Computed values

Y2IrGe (P21/m) was studied in DFT-r2SCAN, where its states at the Fermi level equals 0.70 per eV per atom.

Ba2Au5Ge2 (P4/mmm) was studied in DFT-r2SCAN, where its states at the Fermi level equals 0.34 per eV per atom.

Mn1 Ti3 (P4/mmm, tetragonal) was studied in DFT-r2SCAN, where its states at the Fermi level equals 0.84 per eV per atom.

Within r²SCAN+rVV10, Ba2MnPd3Sb4 (P-4m2) is found to have a states at the Fermi level of 0.38 per eV per atom.

Al3 Sr2 Zn1 (Pmm2, orthorhombic) was studied in DFT-r2SCAN, where its states at the Fermi level equals 0.46 per eV per atom.

Ba2CaAu3Bi4 (P-4m2) was studied in r²SCAN+rVV10, where its states at the Fermi level equals 0.15 per eV per atom.

Within DFT-r2SCAN, Rh1 Sr3 Zn1 (Pmmn, orthorhombic) is found to have a states at the Fermi level of 0.60 per eV per atom.

Cu1 Ga3 Ir1 (C2/m, monoclinic) was studied in DFT-r2SCAN, where its states at the Fermi level equals 0.24 per eV per atom.

Within DFT-r2SCAN, CaAg4Sn12 (Im-3) is found to have a states at the Fermi level of 0.42 per eV per atom.

Within DFT-r2SCAN, La4 Ru1 Zn1 (C2/c, monoclinic) is found to have a states at the Fermi level of 1.08 per eV per atom.

BaPtIn3 (P4/nmm) was studied in DFT-r2SCAN, where its states at the Fermi level equals 0.53 per eV per atom.

MgZr2In3 (Cmmm) was studied in DFT-r2SCAN, where its states at the Fermi level equals 0.39 per eV per atom.